Formula	Symmetry	Theory	Electron band mass [mₑ]
CsCuScBr6	P1	r2SCAN+rVV10	5.40
SrAg2SeTe	P3m1	r²SCAN	0.14
Ac2MnSnO6	C2/m	r2SCAN+U	0.39
BeCd3Te3S	R3m	HISS+SOC	0.16